[HSE06 with spin-orbit coupling] Ca5(BO3)3F (space group Cm), structure relaxed at the r²SCAN level: calculated band gap = 6.0 eV
[DD-RSH-CAM with spin-orbit coupling] ordered Hg0.25Zn0.75Te (space group Pmn2_1): calculated band gap = 1.8 eV
[r2SCAN] Cu3AsSe2S2 (space group Fmm2): calculated band gap = 0.0 eV
[r²SCAN+D3(BJ)] Pd3In2S2 (space group R-3m): calculated band gap = 0.0 eV